First-principles data

La2InAlO6 [P2_1/c], interstitial hydrogen atom
functional: r2SCAN meta-GGA
binding energy of a single interstitial H atom: -3.07 eV
relaxation volume Ω_rel of an interstitial hydrogen atom: 3.5 Å³